First-principles data

* monoclinic InGa3SbAs3 (Pm): r2SCAN cell volume V 204.8 Å³, number of formula units Z 1